{"formula": "Fm-3m Au(111)/Cmc2₁ Ge₂ON₂(100) junction", "xc": "r2SCAN+rVV10", "smallest cross-interface atomic separation [angstrom]": 2.21, "interface dipole [eV]": -3.25}
{"formula": "ZnCd₂Te₂Se", "sg": "Cmc2₁", "case": "v_{Se}, under the most favorable growth conditions for the defect", "xc": "r2SCAN+rVV10 with HSE06 band edges", "energy of defect formation with the Fermi level at the gap centre [eV]": 1.34}
{"formula": "Bi₁₂Ru₄La", "sg": "Im-3", "xc": "r2SCAN+rVV10", "heat of formation [eV atom⁻¹]": -0.11}
{"formula": "Ba2As2O7", "sg": "P-1", "xc": "DFT-r2SCAN", "CBM effective mass [m_e]": 0.52}
{"formula": "SnInCo₃S₂", "sg": "R-3m", "case": "mobile holes (h⁺)", "xc": "r2SCAN with spin–orbit coupling", "remark": "The undoped crystal's own electrons and holes change the coefficient by 10 μV/K or more up to 10¹⁹ per cm³ at 300 K, up to 10²⁰ at 600 K and up to 10²¹ at 900 K, and the second set's often at heavier doping and lower temperature too. Those values hang on the gap, and on giving electrons and holes the same relaxation time. r2SCAN usually makes a gap too narrow. HSE06 gives these bands a gap of 0.62 eV", "Seebeck coefficient S at T = 900 K and doping concentration 1e+18 cm⁻³ [μV/K]": 34, "Seebeck coefficient S at T = 900 K and doping concentration 1e+19 cm⁻³ [μV/K]": 38, "Seebeck coefficient S at T = 900 K and doping concentration 1e+20 cm⁻³ [μV/K]": 75, "Seebeck coefficient S at T = 900 K and doping concentration 1e+21 cm⁻³ [μV/K]": 140}
{"formula": "PtAg₃Cl₈", "sg": "C222", "xc": "r2SCAN+rVV10", "Fermi-level density of states [per eV per atom]": 0.46}
{"formula": "HgGe2S2", "sg": "R-3m", "xc": "r2SCAN+rVV10 shifted to the HSE06 gap", "refractive index extrapolated to infinite wavelength": 3.71, "electronic contribution to the dielectric constant": 13.8, "index of refraction n for 589 nm light": 4.38, "long-wavelength birefringence": 0.455, "589 nm birefringence": 0.557, "direct optical absorption onset E_onset at 1 μm⁻¹ [eV]": 1.16}
{"formula": "Pd₈YCa₃", "sg": "R3m", "xc": "DFT-r2SCAN", "cell volume per atom [A^3/atom]": 18.8}
{"formula": "spinel Al₂ZnS₄", "xc": "HSEsol", "calculated smallest direct gap [eV]": 3.39, "ρ [g/cm3]": 3.34, "energy relative to the most stable decomposition products [meV/atom]": -45, "measured": "density 3.25 g/cm³ (spinel, experimental density)"}
{"formula": "Cd₈Te₇Se", "sg": "F-43m", "xc": "r2SCAN+rVV10 and r2SCAN", "electron Fröhlich parameter α_e": 0.306, "e⁻ polaron binding energy [meV]": 6.5, "polaron mass for electrons [m_e]": 0.099, "Fröhlich coupling constant α for holes": 0.740, "E_b (hole polaron) [meV]": 16, "polaron-renormalised hole mass [m_e]": 0.72}
{"formula": "Sc2Mo3O12", "sg": "Pbcn", "case": "V on Sc's site, in the growth that favours it most", "xc": "r2SCAN with HSE06 band edges", "remark": "further charges may be stable", "energy of defect formation with the Fermi level at the gap centre [eV]": 0.08}
{"formula": "CuLa₂Ca", "sg": "P4/mmm", "xc": "DFT-r2SCAN", "bare intraband plasma frequency ħω_p [eV]": 3.19, "unscreened plasma energy (minimum over polarisation directions) [eV]": 2.75, "lowest plasmon frequency [eV]": 9.96, "−ε_1/ε_2 at 633 nm": 0.53, "opaque-surface solar absorptance α_sol [%]": 39, "T_lum (film thickness 10 nm) [%]": 37}